According to DFT-PBE, orthorhombic Sr2PdO3 (Immm) has a conventional cell volume of 186.3 Å³ and a number of atoms in the cell of 12.
According to r²SCAN+rVV10, MgNbVO2F8 (Cm) has a volume of the conventional unit cell (26 atoms) of 379.3 Å³.
At the DFT-PBEsol level, orthorhombic Hf8SbAs3 (Amm2) shows a conventional cell volume of 465.7 Å³ and a number of formula units Z of 2.
According to DFT-PBE, tetragonal TaNb2Sn (P4_2/mmc) has a unit-cell volume of 150.6 Å³ and a number of atoms in the cell of 8.
According to SevenNet-l3i5 (machine-learned potential), orthorhombic Al4P3Sb (Amm2) has a volume of the conventional unit cell of 365.8 Å³ and a number of formula units Z of 2.
According to SevenNet-0 (machine-learned potential), trigonal Mg2Zn2SSe3 (P3m1) has a cell volume V of 195.2 Å³, a number of atoms in the cell of 8 and a volume per atom of 24.40 Å³.
According to vdW-DF3-opt2, dimorphite (tetraarsenic trisulfide) has a cell volume (28 atoms) of 721.8 Å³.
At the DFT-HSE06 level, hexagonal NaBC (P6_3/mmc) shows a cell volume (Z = 2) of 56.64 Å³.
At the PET-MAD-S 1.6+D3(BJ) (machine-learned potential) level, trigonal CdZn3S4 (P3m1) shows a unit-cell volume of 164.9 Å³, a number of formula units Z of 1 and a volume per atom of 20.62 Å³.
According to DFT-PBE, CaAl2S4 (I-4) has a volume of the unit cell (14 atoms) of 333.3 Å³.
At the DFT-PBEsol level, tetragonal Mg2SnCdS4 (P4/mmm) shows a cell volume of 158.5 Å³, a number of formula units Z of 1 and a volume per atom of 19.81 Å³.
According to r²SCAN+rVV10, ZrAs2Se5 (P-1) has a unit cell volume of 884.8 Å³, a number of formula units Z of 4 and a volume per atom of 27.65 Å³.